Simulation summary

Crystal & Space group & Functional & Plasma frequency [eV] & Rms Fermi velocity [×10⁵ m/s] & Resistivity times mean free path [×10⁻¹⁶ Ω m²] & Lowest plasma frequency [eV] & Highest plasma frequency [eV] & Resistivity times mean free path along best axis [×10⁻¹⁶ Ω m²] \\
\hline
V$_3$SnN & Cmcm, no. 63 & r2SCAN meta-GGA & 2.25 & 2.40 & 25.7 & 0.99 & 3.35 & 12.0 \\
Sc$_2$ZnIn & P4/mmm, no. 123 & r2SCAN meta-GGA & 3.32 & 3.32 & 17.7 & 2.99 & 3.47 & 16.9 \\